DFT results

r2SCAN meta-GGA run on Nb3W intermetallic (space group #67), (1 1 4) surface plane finished: WF = 4.58 eV
r2SCAN meta-GGA run on rubidium indium oxide (RbInO2) (space group #166), -1.5% uniaxial strain along [0001] finished: lattice parameter a = 3.363 Å, unit cell dimension c = 18.93 Å, mass density = 6.242 g/cm³, ⟨dNN⟩ = 2.382 Å, smallest first-neighbour distance of rubidium = 2.820 Å, first-shell Rb bond distance (max.) = 2.820 Å
r2SCAN+rVV10 run on PtI3Br (space group #9) finished: bromine electric field gradient (Vzz) = 63.1 ×10²¹ V/m², EFG asymmetry parameter η at the Br site = 0.06, Br quadrupolar coupling constant CQ (absolute value) = 471 MHz, highest Br NQR frequency = 236 MHz
r2SCAN+rVV10 run on SbPCl4F6 (space group #85) finished: volume per atom = 19.0 Å3/atom
r2SCAN meta-GGA run on Fe3As2O8 (space group #2), +2% biaxial strain in the (001) plane finished: computed bandgap energy = 0.41 eV
r2SCAN+rVV10 run on BiSb3 (space group R-3m) finished: unscreened free-carrier plasma energy ħω_p = 1.76 eV, smallest principal Drude plasma energy ħω_p = 1.68 eV, lowest volume plasmon energy Ep = 15.05 eV, localized surface plasmon resonance quality factor −ε1/ε2 at 633 nm = 0.06, absorptance averaged over the solar spectrum in the opaque limit = 30 %, T_lum (film thickness 10 nm) = 8 %
r2SCAN+rVV10 run on Zn4CdTe4Se (space group #44) finished: percentage change in lattice constant a for a volume change of 1% = 0.34, percentage b-axis strain at 1% volumetric strain = 0.34, linear strain along c (%) per 1% increase in volume = 0.32
r2SCAN shifted to the HSE06 gap run on calcium silver gallium fluoride (CaAg2GaF8) (space group #10) finished: computed excess of the optical onset over the energy gap = 0.03 eV, E_onset (direct absorption, α = 10/μm) = 1.00 eV
HSE06 hybrid DFT run on CaCN2 (0 1 1) surface (space group #62), top layer N, then CaC, from the bulk band edges finished: surface ionization energy = 5.71 eV
MACE-MPA-0 (a learned potential that was trained on PBE), at its own relaxed structure and not DFT's run on U3Si (space group I4/mcm) finished: heat of formation = -0.23 eV/atom [lab value: formation enthalpy -22 kcal/mol (298 K)]
r2SCAN+rVV10 with HSE06 band edges run on C4H12CaO10 (space group #2), chlorine dopant on an oxygen site (Cl_O), site 2i at 0.3 0.14 0.4 finished: (+/−) thermodynamic transition level above the valence band edge = 3.16 eV, (+/−) thermodynamic transition level below the conduction band edge = 2.97 eV
HSE06 hybrid DFT run on ZnO (space group P63mc), V on Zn's site, site 2b at 1/3 2/3 0.83 (remark: further charges may be stable) finished: (3+/2+) thermodynamic transition level above the valence band edge = 0.47 eV, (3+/2+) thermodynamic transition level below the conduction band edge = 1.97 eV, (2+/+) thermodynamic transition level above the valence band edge = 1.22 eV, (2+/+) thermodynamic transition level below the conduction band edge = 1.22 eV
r2SCAN meta-GGA run on MgO (space group Fm-3m), temperature: 300, grain: 20 finished: largest eigenvalue of κ_lat (r2SCAN, phonon BTE, T = 300 K) = 57.99 W m-1 K-1, lattice contribution to the thermal conductivity at 300 K (directional average, single isotope per element, r2SCAN + BTE) = 66.09 W m-1 K-1, 4-phonon to total scattering rate ratio for heat-carrying modes (phonon BTE, r2SCAN, 300 K) = 10.4 %, mean free path above which phonons carry half of the heat at 300 K (Boltzmann transport, r²SCAN) = 43.1 nm, r2SCAN phonon thermal conductivity in the a direction at 300 K from Boltzmann transport theory = 57.99 W m-1 K-1, lattice thermal conductivity along the b axis at 300 K (BTE, r2SCAN) = 57.99 W m-1 K-1 [lab value: thermal conductivity 36 W/(m K) (filler material)]
r2SCAN meta-GGA run on cesium rubidium plutonium oxide (Cs2Rb3PuO6) (space group #12) finished: ΔE_hull = 13 meV/atom, E_coh = 4.03 eV/atom, mass density = 5.42 g/cm³, formation energy with SOC = -2.091 eV/atom
r2SCAN+rVV10 run on In2LiS3I (space group #8) finished: b-axis hole effective mass = 0.35 m0, hole effective mass at 5 degrees from the crystallographic c direction = 6.9 m0, effective hole mass along a direction tilted 5° from the normal to the b–c plane = 21 m0
r2SCAN, quasi-harmonic to first order run on LiAgO (space group I4/mmm) finished: r2SCAN-calculated average linear thermal expansivity at T = 300 K = 13.5 ppm/K, average linear thermal expansion coefficient from 300 to 1000 K calculated with r2SCAN = 16.3 ppm/K, average Grüneisen parameter at 300 K (r2SCAN) = 1.09, thermal pressure coefficient αK_T at 300 K calculated with r²SCAN = 2.75 MPa/K
r2SCAN meta-GGA run on Mg5Pd2Sn2 intermetallic (space group #64) finished: width of the energy range where the principal components of Re ε differ in sign = 0.00 eV, average interband ε₂ between 800 and 2500 nm = 55
r2SCAN meta-GGA run on Mg3Ni4In intermetallic (space group #123) finished: λ_dip (reflectance) = 420 nm, reflectivity at the dip wavelength = 39 %
DFT (PBEsol) run on Au2Ga2Sn intermetallic (space group #164) finished: minimum optical phonon frequency ω_min at the Γ point (imaginary modes negative) = 41.86 1/cm, phonon resistivity ρph perpendicular to c at T = 300 K = 17.87 μΩ·cm, ρph(300 K) along c = 21.89 μΩ·cm, λep = 1.111, electronic mean free path at T = 300 K = 4.798 nm
r2SCAN meta-GGA run on Ti2Se (space group P63/mmc), -1.2% biaxial strain in the (0001) plane finished: lattice strain Δd/d0 of the (0001) planes = 0.741 %
r2SCAN+rVV10 with HSE06 band edges run on F-43m CdTe(111)B on P21 Te2O5(100) finished: valence band offset Ev(CdTe) − Ev(Te2O5) = 1.85 eV, conduction band offset Ec(CdTe) − Ec(Te2O5) = -0.190 eV
r2SCAN+SOC run on KGaHfCl6 (space group P-31c) finished: spin-splitting energy ΔE (VB) = 0.00 meV, spin-splitting parameter α of the valence band = 0.00 eV Å, CB spin splitting = 0.00 meV, SOC-induced spin-splitting parameter α (conduction band) = 0.00 eV Å
r2SCAN+U run on Gd2VO5 (space group C2/c) finished: mass density = 6.34 g/cm³, signed distance to the hull of all other phases (positive above) = 64 meV/atom
PET-OMat-S+D3(BJ) (machine-learned potential) run on silver cobalt chloride (AgCoCl3) (space group #36) finished: volume per atom = 23.4 Å3/atom
HSE06 hybrid DFT run on HgCd2Se2Te (space group #44), bismuth dopant on a tellurium site (Bi_Te), 1 in 5 finished: computed HOMO-LUMO energy gap ΔEHL = 0.000 eV
r2SCAN with HSE06 band edges run on ordered BeTe0.75Se0.25 (space group #115), vanadium dopant on a beryllium site, site 2g at 0 0.5 0.61 finished: ZPL energy for electron capture by the +1 charge state = 1.96 eV, structural relaxation energy after a defect of charge +1 captures an electron = 0.26 eV, mean energy of the phonons coupled to electron capture by a center of charge +1 = 37 meV, lower-bound estimate of the Huang–Rhys parameter S for electron trapping in charge state +1 = 7.2, classical electron capture barrier for charge state +1 = 2.72 eV, photoluminescence peak energy for radiative recombination of a conduction-band electron with the defect in charge state +1 = 1.70 eV
r2SCAN meta-GGA run on La2RuCu (space group Fm-3m) finished: average QTAIM atomic volume of La = 22.0 Å^3, average QTAIM atomic volume of Ru = 27.5 Å^3, average QTAIM atomic volume of Cu = 20.6 Å^3
HSE06 hybrid DFT run on CoC8O4F4·4H2O (space group P-1) finished: largest absolute integrated magnetization in any Co atomic sphere = 2.65 μ_B
HSE06 hybrid DFT run on potassium lithium fluoride (K2LiF3) (space group #15) finished: mass density = 2.410 g/cm³, ⟨dNN⟩ = 2.198 Å, lattice parameter a = 6.260 Å, lattice constant b = 11.36 Å, unit cell dimension c = 5.810 Å, β (conventional cell) = 108.6 deg
r2SCAN meta-GGA run on Ca7Mg3 intermetallic (space group #12) finished: average Ca Bader charge = 1.08 e, average Mg Bader charge = -2.29 e
r2SCAN meta-GGA run on calcium platinum germanide (Ca2Pt6Ge) (space group #12) finished: product of bulk resistivity and electron mean free path = 21.3 10⁻¹⁶ Ω m², (ρλ)_min (best transport axis) = 16.4 10⁻¹⁶ Ω m², (ρλ)_max (worst axis) = 33.0 10⁻¹⁶ Ω m², transport spin polarisation Pt (negative for minority spin) = 0.00 %
DD-RSH-CAM run on ZrF4 (space group P21/c), interstitial Li (remark: further charges may be stable) finished: (+/0) thermodynamic transition level above the valence band edge = 9.65 eV, (+/0) thermodynamic transition level below the conduction band edge = 1.54 eV